* orthorhombic FePdB2 in Amm2: DFT-PBEsol (remark: another spin order may be lower) total spin moment 1.45 μB per formula unit
* tetragonal MnFe3Se4 in P-42m: DFT-r2SCAN (remark: another spin order may be lower) total spin moment 0.95 μB/formula unit